First-principles data

CaZn2WO6 in R3 | GGA-PBEsol | low-frequency dielectric constant: 20.9
Cs2LiVS4 in Fddd, orthorhombic | r²SCAN and r²SCAN+rVV10 | low-frequency dielectric constant: 6.3
Ca2MnZrO6 in P21/c, monoclinic | r²SCAN+U and HSE06 | low-frequency dielectric constant: 24.6
NaHO in Cmc21 | GGA-PBEsol | low-frequency dielectric constant: 7.5
Ni2GeO4 in Fd-3m | PBEsol+U | low-frequency dielectric constant: 9.3
Cd2P3Cl in C2/c, monoclinic | r2SCAN meta-GGA | low-frequency dielectric constant: 13.5
Y2WO6 in P212121, orthorhombic | r2SCAN meta-GGA | low-frequency dielectric constant: 18.1
ZnTa2O6 in P42/mnm, tetragonal, under uniaxial strain of +1.5% in the [001] direction | GGA-PBEsol | low-frequency dielectric constant: 42.7; vs measured: unstrained ZnTa2O6 (Pbcn): static permittivity 38 (ceramic, microwave frequency)
Mg4Sb2O9 in P-3c1, trigonal | r2SCAN meta-GGA | low-frequency dielectric constant: 9.2
Lu2MgS4 in Fd-3m, cubic | r2SCAN meta-GGA | low-frequency dielectric constant: 11.6
K2U3O8(TeO3)2 in P-1, triclinic | r2SCAN meta-GGA | low-frequency dielectric constant: 15.5
NaMgYI6 in P312, trigonal | GGA-PBEsol | low-frequency dielectric constant: 8.6